According to GGA-PBE, TmOCl [P4/nmm] has a unit cell volume of 117.7 Å³, a number of atoms in the cell of 6 and a volume per atom of 19.62 Å³.

At the vdW-DF-cx level, W3MoS8 [P-6m2] shows a unit cell volume of 211.8 Å³, a number of formula units Z of 1 and a volume per atom of 17.65 Å³.

At the r²SCAN level, Mg2BiN [R-3m] shows a unit cell volume (hexagonal axes, 12 atoms) of 211.0 Å³ and a volume per atom of 17.58 Å³.

At the PET-OMat-S (machine-learned potential) level, Co3Ni2Al5 [P4/mmm] shows a unit cell volume of 117.8 Å³, a number of formula units Z of 1 and a volume per atom of 11.78 Å³.

At the r²SCAN level, Sr3SnS [Pnma] shows a unit cell volume (Z = 4) of 711.8 Å³.

At the GGA-PBEsol level, KNbS3 [Amm2] shows a unit cell volume (10 atoms) of 229.2 Å³.

At the r²SCAN level, CaAl4As4S [R-3m] shows a unit cell volume (hexagonal axes, 30 atoms) of 643.2 Å³.

According to GGA-PBE, KLiZrF6 [P-31c] has a unit cell volume of 303.3 Å³ and a number of formula units Z of 2.

At the PBE+U level, Co2BiAsO6 [Cmcm] shows a unit cell volume (Z = 4) of 546.0 Å³.

According to HSE, Sb2SiO5 [Cmc21] has a unit cell volume of 445.1 Å³ and a number of atoms in the cell of 32.

According to r²SCAN, Nb5Te4 [I4/m] has a unit cell volume of 399.4 Å³ and a number of atoms in the cell of 18.

At the r²SCAN level, Ti2CrRu [P4/mmm] shows a unit cell volume (Z = 1) of 58.04 Å³ and a volume per atom of 14.51 Å³.